First-principles data

With r²SCAN, we obtain for AgIn2 alloyed with Fe at 3 of 8 Ag positions and Bi at 8 of 16 In positions (remark: it fails the test of stability) a volume change on forming from the elements of -9.50 %, a heat of formation of 0.107 eV/atom and an energy above competing phases of 0.13 eV/atom.
Calculations on FeSn with Co substituted for 3 of the 12 Fe atoms with r²SCAN (remark: it fails the test of stability) yield a volume change on forming from the elements of -7.01 %, a heat of formation of 0.00844 eV/atom and an energy above competing phases of 0.066 eV/atom.
With r²SCAN, we obtain for Ni2Ga with Sb substituted for 2 of the 8 Ga atoms a volume change on forming from the elements of -17.0 %, a heat of formation of -0.243 eV/atom and an energy above competing phases of 0.059 eV/atom.
With r²SCAN, we obtain for Ni3Sb alloyed with Ag at 5 of 18 Ni positions and Ga at 3 of 6 Sb positions (remark: it fails the test of stability) a volume change on forming from the elements of -14.6 %, a heat of formation of -0.0158 eV/atom and an energy above competing phases of 0.19 eV/atom.
Calculations on Pd2In3 with Zn substituted for 2 of the 12 In atoms with r²SCAN yield a volume change on forming from the elements of -6.52 %, a heat of formation of -0.543 eV/atom and an energy above competing phases of 0.0072 eV/atom.
With r²SCAN, we obtain for Ag3Sn with Zn on 5 of 18 Ag sites and Ga on 1 of 6 Sn sites a volume change on forming from the elements of -3.81 %, a heat of formation of 0.0311 eV/atom and an energy above competing phases of 0.0505 eV/atom.
Calculations on Au2Al alloyed with Pd at 2 of 16 Au positions and Ga at 2 of 8 Al positions with r²SCAN yield a volume change on forming from the elements of -4.33 %, a heat of formation of -0.339 eV/atom and an energy above competing phases of 0.023 eV/atom.
With r²SCAN, we obtain for Pd2Al with Sb on 2 of 8 Al sites a volume change on forming from the elements of -9.02 %, a heat of formation of -0.738 eV/atom and an energy above competing phases of 0.0046 eV/atom.
Calculations on Cu9Ga4 with Bi substituted for 3 of the 16 Ga atoms with r²SCAN (remark: it fails the test of stability) yield a volume change on forming from the elements of -10.3 %, a heat of formation of -0.0251 eV/atom and an energy above competing phases of 0.070 eV/atom.
Calculations on Pt2Al3 with Au substituted for 2 of the 8 Pt atoms with r²SCAN yield a volume change on forming from the elements of 2.44 %, a heat of formation of -0.918 eV/atom and an energy above competing phases of 0.0066 eV/atom.
Calculations on CuAl2 with Co on 3 of 8 Cu sites and Sb on 2 of 16 Al sites with r²SCAN (remark: it fails the test of stability) yield a volume change on forming from the elements of -4.40 %, a heat of formation of -0.162 eV/atom and an energy above competing phases of 0.16 eV/atom.
With r²SCAN, we obtain for PtAl with Ga substituted for 6 of the 12 Al atoms a volume change on forming from the elements of -10.6 %, a heat of formation of -0.892 eV/atom and an energy above competing phases of 0.00036 eV/atom.
Calculations on Ni5Al3 with r²SCAN yield a volume change on forming from the elements of -9.59 %, a heat of formation of -432.0 kJ/mol, an energy above competing phases of -6.80 kJ/mol, a Young's modulus of 223 GPa, a bulk modulus of 188 GPa and a shear modulus of 86 GPa.
With r²SCAN, we obtain for Ni5Ga3 with Zn substituted for 2 of the 15 Ni atoms a volume change on forming from the elements of -16.6 %, a heat of formation of -0.344 eV/atom and an energy above competing phases of 0.021 eV/atom.
With r²SCAN, we obtain for PtSn a volume change on forming from the elements of -5.33 %, a heat of formation of -129.2 kJ/mol, an energy above competing phases of -24 kJ/mol, a Young's modulus of 133 GPa, a bulk modulus of 145 GPa and a shear modulus of 49 GPa.
With r²SCAN, we obtain for Cu10Sb3 with Pb substituted for 1 of the 6 Sb atoms a volume change on forming from the elements of -10.7 %, a heat of formation of 0.1022 eV/atom and an energy above competing phases of 0.103 eV/atom.
With r²SCAN, we obtain for Pt3In7 a volume change on forming from the elements of -6.64 %, a heat of formation of -518 kJ/mol, an energy above competing phases of 10 kJ/mol, a Young's modulus of 134 GPa, a bulk modulus of 104 GPa and a shear modulus of 52 GPa.
Calculations on AuAl2 with r²SCAN yield a volume change on forming from the elements of 9.94 %, a heat of formation of -139.92 kJ/mol and an energy above competing phases of -61.83 kJ/mol.
With r²SCAN, we obtain for Au5Zn8 alloyed with Ni at 2 of 10 Au positions and Sb at 3 of 16 Zn positions (remark: it fails the test of stability) a volume change on forming from the elements of -2.29 %, a heat of formation of -0.1017 eV/atom and an energy above competing phases of 0.1028 eV/atom.
Calculations on Fe4Al13 with r²SCAN yield a volume change on forming from the elements of -6.60 %, a heat of formation of -313 kJ/mol, an energy above competing phases of -99 kJ/mol, a Young's modulus of 211 GPa, a bulk modulus of 136 GPa and a shear modulus of 85 GPa.
With r²SCAN, we obtain for CuSn alloyed with Au at 2 of 10 Cu positions and Al at 1 of 10 Sn positions a volume change on forming from the elements of -2.57 %, a heat of formation of -0.0847 eV/atom and an energy above competing phases of 0.033 eV/atom.
With r²SCAN, we obtain for NiSn with Co substituted for 2 of the 10 Ni atoms a volume change on forming from the elements of -10.5 %, a heat of formation of -0.207 eV/atom and an energy above competing phases of 0.019 eV/atom.
Calculations on Cu7In3 with Pt on 7 of 28 Cu sites with r²SCAN (remark: it fails the test of stability) yield a volume change on forming from the elements of -8.91 %, a heat of formation of -0.214 eV/atom and an energy above competing phases of 0.076 eV/atom.
Calculations on Cu2Al3 with Sn substituted for 2 of the 12 Al atoms with r²SCAN (remark: it fails the test of stability) yield a volume change on forming from the elements of 1.74 %, a heat of formation of -0.0927 eV/atom and an energy above competing phases of 0.099 eV/atom.